RuNbZrC (P6̄m2, no. 187) was studied in PET-MAD-S 1.6 (machine-learned potential), where its C44 equals 35.61 GPa, its Poisson's ratio νH in the Hill approximation equals 0.344, its speed of sound (longitudinal, polycrystalline) equals 6.046 km/s, its transverse acoustic velocity vT in polycrystalline form equals 2.946 km/s and its ΘD (elastic) equals 402.4 K. Within PET-OMat-S (machine-learned potential), PdCaO₃ (R3̄, no. 148) is found to have a C44 of 68.39 GPa, a Poisson's ratio νH in the Hill approximation of 0.318, a speed of sound (longitudinal, polycrystalline) of 6.264 km/s, a transverse acoustic velocity vT in polycrystalline form of 3.238 km/s and a ΘD (elastic) of 460.2 K. Within PET-OMAD-S (machine-learned potential), Ti2W (I4/mmm) is found to have a C44 of 16.91 GPa, a Poisson's ratio νH in the Hill approximation of 0.421, a speed of sound (longitudinal, polycrystalline) of 4.113 km/s, a transverse acoustic velocity vT in polycrystalline form of 1.522 km/s and a ΘD (elastic) of 203.9 K. Within GGA-PBEsol, In4GeBi2Te (I-42m) is found to have a C44 of 21.09 GPa, a Poisson's ratio νH in the Hill approximation of 0.314, a speed of sound (longitudinal, polycrystalline) of 3.067 km/s, a transverse acoustic velocity vT in polycrystalline form of 1.597 km/s and a ΘD (elastic) of 162.5 K. Within HSE, AlCoRhMn (F4̄3m, no. 216) is found to have a C44 of 90.40 GPa, a maximum local spin moment of 4.021 μB, a Poisson's ratio νH in the Hill approximation of 0.276, a speed of sound (longitudinal, polycrystalline) of 5.561 km/s, a transverse acoustic velocity vT in polycrystalline form of 3.094 km/s and a ΘD (elastic) of 432.5 K. MgCd3STe3 (P3m1) was studied in PET-OMat-S (machine-learned potential), where its C44 equals 11.85 GPa, its Poisson's ratio νH in the Hill approximation equals 0.337, its speed of sound (longitudinal, polycrystalline) equals 3.333 km/s, its transverse acoustic velocity vT in polycrystalline form equals 1.652 km/s and its ΘD (elastic) equals 172.2 K. Within SevenNet-l3i5 (machine-learned potential), PtPdYb₂Sb₂ (P4̄m2, no. 115) is found to have a C44 of 24.70 GPa, a Poisson's ratio νH in the Hill approximation of 0.346, a speed of sound (longitudinal, polycrystalline) of 3.267 km/s, a transverse acoustic velocity vT in polycrystalline form of 1.584 km/s and a ΘD (elastic) of 183.1 K. Within PET-OMAD-S (machine-learned potential), RbCsS (R3̄m, no. 166) is found to have a C44 of 7.80 GPa, a Poisson's ratio νH in the Hill approximation of 0.333, a speed of sound (longitudinal, polycrystalline) of 2.620 km/s, a transverse acoustic velocity vT in polycrystalline form of 1.312 km/s and a ΘD (elastic) of 127.9 K. Within WC, SrAuBi (P63/mmc) is found to have a C44 of 19.98 GPa, a Poisson's ratio νH in the Hill approximation of 0.279, a speed of sound (longitudinal, polycrystalline) of 2.940 km/s, a transverse acoustic velocity vT in polycrystalline form of 1.627 km/s and a ΘD (elastic) of 175.3 K. Mo2TiSiC4 (P3m1) was studied in PET-MAD-S 1.6 (machine-learned potential), where its C44 equals 52.50 GPa, its Poisson's ratio νH in the Hill approximation equals 0.351, its speed of sound (longitudinal, polycrystalline) equals 7.221 km/s, its transverse acoustic velocity vT in polycrystalline form equals 3.459 km/s and its ΘD (elastic) equals 502.8 K. TiAuIn (F-43m) was studied in GGA-PBEsol, where its C44 equals 56.47 GPa, its Poisson's ratio νH in the Hill approximation equals 0.329, its speed of sound (longitudinal, polycrystalline) equals 4.302 km/s, its transverse acoustic velocity vT in polycrystalline form equals 2.173 km/s and its ΘD (elastic) equals 265.6 K. CuIrSc₂ (Fm3̄m, no. 225) was studied in HISS, where its C44 equals 62.42 GPa, its Poisson's ratio νH in the Hill approximation equals 0.330, its speed of sound (longitudinal, polycrystalline) equals 4.906 km/s, its transverse acoustic velocity vT in polycrystalline form equals 2.470 km/s and its ΘD (elastic) equals 322.1 K.